DFT results

When cubic Ba$_{2}$CeO$_{6}$Tc (No. 225) is calculated with PBEsol, the G-modulus is 66 GPa and the elastic modulus is 172 GPa.

When the Ga–vacancy pair moving on the Y sublattice in bixbyite O$_{3}$Y$_{2}$ (q=-3) is calculated with HSE06 (remark: this method missed its lab check), the E$_{mig}$ for diffusion in three dimensions is 2.18 eV.

When TiSi$_{2}$ (111) (Fddd)/KTaO$_{3}$ (110) (Pm-3m) is calculated with r2SCAN+rVV10, the minimum distance across the interface d$_{min}$ is 1.68 Å and the interface dipole potential step ΔV is 0.63 eV.

We ran r2SCAN+U on monoclinic Mo$_{2}$O$_{15}$P$_{4}$ (No. 14) and found that its hole effective mass along the c axis is 16 m_0.

When hexagonal As$_{3}$Pd$_{6}$Y$_{2}$ (No. 189) is calculated with r2SCAN, the mean Bader effective charge Q$_{B}$ of Y is 1.83 e, the mean Bader effective charge Q$_{B}$ of Pd is -0.41 e and the mean Bader effective charge Q$_{B}$ of As is -0.41 e.

We ran r2SCAN on hexagonal C$_{3}$ZnZr$_{4}$ (No. 194) and found that its reflectivity at 450 nm is 43 %, its reflectivity at 550 nm is 40 %, its reflectivity at 633 nm is 36 % and its reflectivity at 650 nm is 37 %.

When Hg3TeS2 (Cc) is calculated with r2SCAN+rVV10, the net magnetization is 0.0 μB/atom.

We ran r2SCAN+U on trigonal Cl$_{6}$Cs$_{2}$U (No. 164) and found that its stiffness coefficient c$_{11}$ is 27.0 GPa, its stiffness coefficient c$_{12}$ is 10.0 GPa, its stiffness coefficient c$_{13}$ is 7.9 GPa, its stiffness coefficient c$_{33}$ is 21.8 GPa, its stiffness coefficient c$_{44}$ is 5.6 GPa and its stiffness coefficient c$_{14}$ is -0.4 GPa.

We ran PBEsol on tetragonal Cu$_{2}$Ga$_{2}$HfIr$_{2}$Ti (No. 115) and found that its min. optical phonon freq. at Γ (imag. as negative) is 57.98 cm^-1.

When VWIrNi (Pmmm) is calculated with PET-OMat-S (machine-learned potential) (remark: without LO-TO splitting), the highest-frequency Γ mode without LO–TO splitting is 265 cm^-1.

When amorphous Al59Ge41 oxide is calculated with r2SCAN+rVV10 (remark: a learned potential made the glass; this method failed its lab check; its conductivities tend to be low), the vibrational thermal conductivity at 600 K in the Allen–Feldman model is 1.16 W/(m·K).

When the monoclinic Cl$_{3}$CuRb (1 0 0) surface (No. 15) (RbCl termination above Cl, from the bulk band edges) is calculated with r2SCAN, the valence band maximum below the vacuum level is 5.8 eV.

When H diffusing interstitially in wurtzite GaN (q=+1) is calculated with r2SCAN (remark: this method missed its lab check), the migration barrier in the (0 0 1) plane is 1.02 eV.

When the wolframite-type InO$_{4}$V (0 0 1) surface (No. 13) (O termination above O and InV, from the bulk band edges) is calculated with r2SCAN, the valence band maximum below the vacuum level is 7.0 eV.

When the VPd$_{3}$/AlP (110) metal-semiconductor junction is calculated with r2SCAN, the areal energy density of the interface is 0.30 J m-2.

When the (110) surface of In3Al3SiS8 (P222) is calculated with r2SCAN+rVV10, the surface energy σ is 0.3 J m-2.